formula; space group; case; theory; remark; result
BaYPd2Al4; Amm2; -; r2SCAN meta-GGA; -; resistivity–mean free path product along the worst axis 27.5 ×10⁻¹⁶ Ω m²
BaSrPb4Te6; #12; -3.6% axial strain along [010] at fixed cross-section; DFT (PBEsol); -; minimum optical phonon frequency ω_min at the Γ point (imaginary modes negative) 30.53 cm⁻¹
MgLiTe2; #38; -; r2SCAN meta-GGA; -; formation energy -0.77 eV per atom
Mg2NbN3; #14; -; r2SCAN meta-GGA; -; formation energy -1.23 eV per atom
TlCu2MnTe4; #121; -; r2SCAN+rVV10; -; computed Eg (with SOC) 0.00 eV
Pd5SiSb; P4/mmm; -; r2SCAN meta-GGA; -; "mean Bader charge on palladium atoms -0.30 e; mean Bader charge on silicon atoms 0.97 e; mean Bader charge on antimony atoms 0.55 e"
K2VOF5; #8; -; r2SCAN shifted to the HSE06 gap; -; "direct-transition absorption onset at α = 1 × 10⁴ cm⁻¹ 4.98 eV; computed absorption onset energy minus bandgap 0.02 eV; absorption coefficient at 589 nm from direct transitions 0.00 per μm; ideal solar cell efficiency for a 0.5 μm thick absorber with direct absorption only 0.0 %"
HgC4N2H4Br2; Imma; -; r2SCAN+rVV10; -; "B/G ratio 3.22; longitudinal elastic wave velocity (vl) 2.46 km/s; transverse sound velocity 1.15 km/s; average sound speed v_avg 1.30 km/s; Debye temperature 160 K; minimal lattice thermal conductivity (k_min) 0.46 W/m-K"
Sc4IrAl; #216; -; r2SCAN meta-GGA; -; computed Eg (with SOC) 0.00 eV
LaCr2C2; #70; -; r2SCAN+SOC; -; "magnetic anisotropy constant K 0.24 MJ/m³; magnetocrystalline energy 0.050 meV per magnetic atom"
Cr4GeSiC2; P-6m2; -; r2SCAN meta-GGA; -; "plasma frequency ωp 2.81 eV; rms electron group velocity at EF 2.32 ×10⁵ m/s; bulk resistivity × electron mean free path 16.9 ×10⁻¹⁶ Ω m²; ħω_p,min 2.23 eV; maximum Drude plasma frequency 3.06 eV; product of resistivity and electron mean free path along the most favourable axis 14.9 ×10⁻¹⁶ Ω m²"
CmIr2; #227; -; r2SCAN meta-GGA; -; "absorptive part of the interband relative permittivity at 3 eV 14; absorptive part of the interband relative permittivity at 5 eV 9.2"
Cs4CeY3Se8; #166; -; r2SCAN+rVV10; -; "VBM offset between the two spin channels 1.48 eV; opposite-spin conduction band edge above the CBM 0.03 eV"
Y3C2; P-3m1; -; r2SCAN+rVV10; metallic, and in good metals electrons carry most of the heat; "PBEsol Wiedemann-Franz electronic thermal conductivity κel at 300 K 16 W/m-K; B/G ratio 1.95; longitudinal elastic wave velocity (vl) 4.63 km/s; transverse sound velocity 2.55 km/s; average sound speed v_avg 2.85 km/s; Debye temperature 307 K; minimal lattice thermal conductivity (k_min) 0.71 W/m-K"
Ag7Se2S2; #8; -; r2SCAN meta-GGA; -; "electron occupation of the 4d subshell per silver atom 9.8; normalized first moment of the occupied Ag 4d projected density of states about EF -3.79 eV; electron occupation of the 4p subshell per selenium atom 4.8; normalized first moment of the occupied Se 4p projected density of states about EF -2.88 eV; electron occupation of the 3p subshell per sulfur atom 4.9; normalized first moment of the occupied S 3p projected density of states about EF -2.91 eV"
Fe5Co2; #166; -; r2SCAN meta-GGA; -; "real dielectric function ε1(633 nm) -1.6; dielectric loss factor ε″ at 633 nm wavelength 18"
a-Si–B–Al–Ba–O–N (25.8 at.% Si, 6.4 at.% B, 3.4 at.% Al, 2.3 at.% Ba, 49.1 at.% O and 13 at.% N); -; -; r2SCAN with HSE06's shift; a learned potential made the glass; "computed Tauc-plot optical bandgap 5.710 eV; refractive index at 633 nm 1.599"
Pt3Ge2Sb; P21; -; r2SCAN, intrinsic part, bands filled at 300 K; -; "spin Hall conductivity σSH from the r2SCAN meta-GGA 241 ħ/e S/cm; collinear spin Hall conductivity from r2SCAN with spins parallel to the spin current 312 ħ/e S/cm"
CsAcSe2; #194; under biaxial strain of +1.6% in the (11-20) plane; DFT (PBEsol); -; atomic volume 38.0 Å³/atom
YSc2RhPd2Sn3; #38; -; r2SCAN meta-GGA; -; "nearest-neighbour Rh–Sn distance 2.68 Å; nearest-neighbour Pd–Sn distance 2.72 Å; nearest-neighbour Sc–Pd distance 2.93 Å; nearest-neighbour Y–Pd distance 2.98 Å"
La2RhPt; #11; -; r2SCAN meta-GGA; -; "ħω_p (intraband, unscreened) 4.51 eV; smallest eigenvalue of the unscreened plasma frequency tensor 4.00 eV; first (lowest) plasmon energy 10.72 eV; opaque-surface solar absorptance α_sol 45 %; daylight transmittance of a 10 nm film 19 %; hyperbolic window width 0.00 eV"
Sr2IrZn3; Fmmm; -; r2SCAN meta-GGA; -; "PDOS(EF) of strontium 4d orbitals per eV per atom of Sr 0.64; PDOS(EF) of iridium 5d orbitals per eV per atom of Ir 0.52; PDOS(EF) of zinc 3d orbitals per eV per atom of Zn 0.010"
Sc3Au4Zn2; #12; -; r2SCAN meta-GGA; -; "mean Sc Bader volume 10.9 Å3; mean Au Bader volume 25.1 Å3; mean Zn Bader volume 15.4 Å3"
Cd4SSe3; #156; point defect Ga_Cd (site 3 of 8), substituted fraction x = 1/24; DFT (PBEsol); doubtful; "net spin magnetization integrated over the cell 0.095 Bohr magnetons; maximum site-projected spin moment 0.021 Bohr magnetons"